Task: estimate the MACE-MPA-0 (machine-learned potential) result for orthorhombic HfAg₂Rb₂O₄ (C222).
Answer: cell volume (Z = 2) 406.3 Å³

Task: estimate the r2SCAN+rVV10 result for trigonal BeSrSbH (P3m1).
Answer: unit cell volume (Z = 1) 75.68 Å³

Task: estimate the PET-OMAD-S (machine-learned potential) result for Ta2VC3 (Immm).
Answer: conventional cell volume 123.6 Å³ and number of formula units Z 2

Q: What does DFT (PBEsol) give for tetragonal YGeTe (P4/nmm)?
A: The unit cell volume is 145.5 Å³, the number of atoms in the cell is 6 and the volume per atom is 24.25 Å³.

Q: What does DFT (PBEsol) give for trigonal Au₃RbAsI (P3m1)?
A: The unit cell volume (6 atoms) is 188.3 Å³.

Q: What does MACE-MPA-0 (machine-learned potential) give for SnSi3 (P-3m1)?
A: The unit cell volume is 191.3 Å³ and the number of formula units Z is 2.

Q: What does r2SCAN+U give for tetragonal Ni₂MgO₄ (P4₁22)?
A: The volume of the conventional unit cell (28 atoms) is 277.8 Å³.

Task: estimate the DFT (PBE) result for orthorhombic sodium niobate (Pnma).
Answer: conventional cell volume 250.0 Å³ and number of formula units Z 4

Q: What does non-SCC DFTB (tight binding) give for alpha-cristobalite silica (P4₁2₁2)?
A: The conventional cell volume is 162.2 Å³ and the number of atoms in the cell is 12.

Q: What does r2SCAN+rVV10 give for LiAlSe2 (Pna21)?
A: The unit-cell volume is 367.5 Å³ and the number of formula units Z is 4.

Task: estimate the DFT (PBEsol) result for Ti4MoIr3 (Fmmm).
Answer: volume of the conventional unit cell (Z = 4) 468.1 Å³ and volume per atom 14.63 Å³

Task: estimate the PET-OMat-S (machine-learned potential) result for trigonal InNi₂AgSb (P3m1).
Answer: unit-cell volume (5 atoms) 87.42 Å³

Task: estimate the r2SCAN meta-GGA result for tetragonal BiLa₂O₂ (I4/mmm).
Answer: unit cell volume (10 atoms) 236.7 Å³

Task: estimate the r2SCAN+rVV10 result for monoclinic C₁₂H₂₀Ge₂O₂ (P2₁/c).
Answer: unit-cell volume (72 atoms) 720.7 Å³ and volume per atom 10.01 Å³

Q: What does DFT (PBEsol) give for rhombohedral MoAlN₂ (R-3m)?
A: The cell volume (hexagonal axes, Z = 3) is 107.9 Å³.

Q: What does r2SCAN+rVV10 give for tetragonal ZnLiCsS₂ (I-4m2)?
A: The cell volume V (Z = 2) is 226.0 Å³.